## RhPt₅Zn₄ [P4/mmm]
r2SCAN meta-GGA results
volume-normalized absorption cross section of a small nanosphere in water (400–700 nm): 17 μm²/μm³
volume-normalized absorption cross section of a small nanosphere in water (700–1350 nm): 4.5 μm²/μm³

## ZnAuO₂ [R3̄m]
r2SCAN meta-GGA results
volume-normalized absorption cross section of a small nanosphere in water (400–700 nm): 30 μm²/μm³
volume-normalized absorption cross section of a small nanosphere in water (700–1350 nm): 18 μm²/μm³

## BaRhPtGe2 [I-4m2]
r2SCAN meta-GGA results
volume-normalized absorption cross section of a small nanosphere in water (400–700 nm): 20 μm²/μm³
volume-normalized absorption cross section of a small nanosphere in water (700–1350 nm): 7.0 μm²/μm³

## AgTa₄S₈ [P6₃/mmc]
r2SCAN meta-GGA results
volume-normalized absorption cross section of a small nanosphere in water (400–700 nm): 4.7 μm²/μm³
volume-normalized absorption cross section of a small nanosphere in water (700–1350 nm): 9.0 μm²/μm³

## TbAu2In [Fm-3m]
r2SCAN meta-GGA results
volume-normalized absorption cross section of a small nanosphere in water (400–700 nm): 29 μm²/μm³
volume-normalized absorption cross section of a small nanosphere in water (700–1350 nm): 2.9 μm²/μm³

## Ti₂AgN [Cmcm]
r2SCAN meta-GGA results
volume-normalized absorption cross section of a small nanosphere in water (400–700 nm): 18 μm²/μm³
volume-normalized absorption cross section of a small nanosphere in water (700–1350 nm): 4.7 μm²/μm³

## V₅Si₃N [P6₃/mcm]
r2SCAN meta-GGA results
volume-normalized absorption cross section of a small nanosphere in water (400–700 nm): 15 μm²/μm³
volume-normalized absorption cross section of a small nanosphere in water (700–1350 nm): 5.4 μm²/μm³

## La2Au3Ge [Pmm2]
r2SCAN meta-GGA results
volume-normalized absorption cross section of a small nanosphere in water (400–700 nm): 21 μm²/μm³
volume-normalized absorption cross section of a small nanosphere in water (700–1350 nm): 7.3 μm²/μm³

## Hf6C2ON3 [C2/m]
r2SCAN meta-GGA results
volume-normalized absorption cross section of a small nanosphere in water (400–700 nm): 46 μm²/μm³
volume-normalized absorption cross section of a small nanosphere in water (700–1350 nm): 2.7 μm²/μm³

## Ti2NbAuN [P4/mmm]
r2SCAN meta-GGA results
volume-normalized absorption cross section of a small nanosphere in water (400–700 nm): 15 μm²/μm³
volume-normalized absorption cross section of a small nanosphere in water (700–1350 nm): 4.2 μm²/μm³

## Zr₂PtSi [Amm2]
r2SCAN meta-GGA results
volume-normalized absorption cross section of a small nanosphere in water (400–700 nm): 16 μm²/μm³
volume-normalized absorption cross section of a small nanosphere in water (700–1350 nm): 5.0 μm²/μm³

## Ti₂InC [R3m]
r2SCAN meta-GGA results
volume-normalized absorption cross section of a small nanosphere in water (400–700 nm): 13 μm²/μm³
volume-normalized absorption cross section of a small nanosphere in water (700–1350 nm): 5.8 μm²/μm³

## NdRe2 [P63/mmc]
r2SCAN meta-GGA results
volume-normalized absorption cross section of a small nanosphere in water (400–700 nm): 12 μm²/μm³
volume-normalized absorption cross section of a small nanosphere in water (700–1350 nm): 3.2 μm²/μm³

## PrHg [Pm3̄m]
r2SCAN meta-GGA results
volume-normalized absorption cross section of a small nanosphere in water (400–700 nm): 18 μm²/μm³
volume-normalized absorption cross section of a small nanosphere in water (700–1350 nm): 5.7 μm²/μm³

## La₂NiCu₃Sb₄ [P4̄m2]
r2SCAN meta-GGA results
volume-normalized absorption cross section of a small nanosphere in water (400–700 nm): 17 μm²/μm³
volume-normalized absorption cross section of a small nanosphere in water (700–1350 nm): 4.8 μm²/μm³

## ZnGaBi [F4̄3m]
r2SCAN meta-GGA results
volume-normalized absorption cross section of a small nanosphere in water (400–700 nm): 11 μm²/μm³
volume-normalized absorption cross section of a small nanosphere in water (700–1350 nm): 1.6 μm²/μm³